## BaPb2 [#62]
HSE06 with spin-orbit coupling results
SOC-included electronic gap at the HSE06 level: 0.20 eV
E_inv (HSE06, negative for inverted bands): 0.70 eV
topologically nontrivial band gap calculated with HSE06: 0.00 eV